Calculated properties

crystal & space group & case & theory & remark & result \\
\hline
Tb$_8$CrTe$_{13}$Cl & Cmc2$_1$, No. 36 & - & r2SCAN+rVV10 & - & field gradient Vzz (Cr) -1.93 ×10²¹ V/m²; field gradient's asymmetry (Cr) 0.22; quadrupole coupling size (Cr) 7.01 MHz; highest NQR line (Cr) 3.53 MHz; field gradient Vzz (Cl) 3.40 ×10²¹ V/m²; field gradient's asymmetry (Cl) 0.93 \\
RbAlSe2 & Fddd & - & r2SCAN+rVV10 & - & energy above hull 24 meV/atom; cohesive energy 3.83 eV/atom; density 3.64 g/cm³ \\
CaMg2Zn3 & P63/mmc & - & DFT (r2SCAN) & - & interband ε2 (3 eV) 6.8; interband ε2 (5 eV) 3.5 \\
Mg$_6$PdCd$_2$ & P$\bar{6}$2m, No. 189 & - & DFT (r2SCAN) & - & interband ε2 (0.5 eV) 131; interband ε2 (0.75 eV) 77; interband ε2 (1 eV) 49; interband ε2 (1.25 eV) 29; interband ε2 (1.5 eV) 27; interband ε2 (2 eV) 20 \\
Ba$_4$Zr$_3$PbO$_{12}$ & Im$\bar{3}$m, No. 229 & -0.8% strain applied along the [111] axis & r2SCANh & - & volume 14.9 Å³ per atom \\
CoFe$_7$ & Fm$\bar{3}$m, No. 225 & - & hybrid DFT (HSE06) & - & density of states within about 0.2 eV of the Fermi level 0.656 states/eV per atom; spin polarisation near the Fermi level -63.50 %; largest spin moment on one atom 3.186 μB \\
Sr3NiSn3 & C2/m & - & DFT (r2SCAN) & - & formation energy -0.61 eV per atom \\
BaLaO$_2$Cl & P4mm, No. 99 & - & DFT (PBEsol) & - & long-wavelength refractive index (mean over directions) 1.862; birefringence (extraordinary less ordinary index) -0.126 \\
Sc$_5$Ir$_3$ & P6$_3$/mcm, No. 193 & - & DFT (r2SCAN) & - & volume 19.1 Å³ per atom \\
Mo$_4$Te$_3$ & Pmm2, No. 25 & - & r2SCAN+rVV10 & - & volume 22.2 Å³ per atom \\
TaNbC2 & C2/m & - & DFT (r2SCAN) & - & shear modulus 220 GPa; Young's modulus 538 GPa \\
DyOs2 & P63/mmc & (0001) surface, ending in half a plane of Os over Dy & DFT (r2SCAN) & - & surface energy 2.22 J/m² \\
BaNi$_3$Cu$_2$ & P6/mmm, No. 191 & - & r2SCAN + SOC & - & spin magnetisation 0.08 T \\
C7H11NO7 & P21 & - & r2SCAN+rVV10 & - & formation energy -0.66 eV per atom \\
MgHfCo$_2$ & P4/mmm, No. 123 & - & DFT (r2SCAN) & - & mean interband ε2 from 800 to 2500 nm 17 \\
NiCoS$_4$ & P2/m, No. 10 & - & r2SCAN+rVV10 & - & nearest neighbours (Co–S) 2.22 Å; nearest neighbours (Ni–S) 2.24 Å \\
Ca$_2$PdAu$_3$ & Pmm2, No. 25 & - & DFT (r2SCAN) & - & electrons per atom (filled shells, Pd 4d) 9.6; band centre from the Fermi level (filled shells, Pd 4d) -2.33 eV; electrons per atom (filled shells, Au 5d) 9.8; band centre from the Fermi level (filled shells, Au 5d) -4.45 eV \\
Cu$_2$IrHg & P4/mmm, No. 123 & - & hybrid DFT (HSE06) & without LO-TO splitting & highest zone-center phonon 204 cm⁻¹ \\
Rh$_5$Ga$_6$ & Immm, No. 71 & - & DFT (r2SCAN) & - & electron phonon coupling lambda 0.31; three lowest branches share of lambda 23 %; superconducting temperature 0.00 K; superconducting temperature anisotropic 0.00 K; Sommerfeld coefficient with phonon enhancement 9.9 mJ/(K² mol of formula units); states of both spins at Fermi level 0.29 per eV per atom \\
TiVN$_2$ & Fd$\bar{3}$m, No. 227 & - & DFT (PBEsol) & - & shear modulus 203 GPa; Young's modulus 503 GPa \\
DyNi4As2 & P42/mnm & - & DFT (r2SCAN) & metallic, and in good metals electrons carry most of the heat & electronic thermal conductivity by Wiedemann Franz at 300 K 18 W/(m K); bulk over shear modulus 2.32; longitudinal sound speed 5.22 km/s; transverse sound speed 2.73 km/s; mean sound speed 3.05 km/s; Debye temperature 379 K; minimum lattice thermal conductivity 1.0 W/(m K) \\
MgCuSi & P31m, No. 157 & neutral magnesium vacancy, 27 atoms per supercell & DFT-LDA & - & density of states within about 0.4 eV of the Fermi level 0.395 states/eV per atom \\
IrSbSe & Pca21 & holes & r2SCAN + SOC & The undoped crystal's own electrons and holes change the coefficient by 10 μV/K or more up to 10¹⁸ per cm³ at 900 K, and the second set's often at heavier doping and lower temperature too. Those values hang on the gap, and on giving electrons and holes the same relaxation time. r2SCAN usually makes a gap too narrow. HSE06 gives these bands a gap of 1.55 eV & Seebeck coefficient at 600 K (doping 1e+18 per cm³) 722 μV/K; Seebeck coefficient at 600 K (doping 1e+19 per cm³) 524 μV/K; Seebeck coefficient at 600 K (doping 1e+20 per cm³) 328 μV/K; Seebeck coefficient at 600 K (doping 1e+21 per cm³) 145 μV/K \\
CaLa$_2$SnC & P4/mmm, No. 123 & - & DFT (r2SCAN) & - & elastic constant (C11) 124 GPa; elastic constant (C12) 30.6 GPa; elastic constant (C13) 29.2 GPa; elastic constant (C33) 120 GPa; elastic constant (C44) 47.2 GPa; elastic constant (C66) 40.0 GPa \\